Simulation summary

Q: What does Slack's formula on r2SCAN+U's elastic constants give for ScV3O9 (space group C2/c)?
A: The lattice thermal conductivity at 300 K by Slack's formula is 2.51 W/(m K).